First-principles data

With r²SCAN, we obtain for AgZn2In2 (space group C2/c) a ΔHf of 0.04 eV/atom.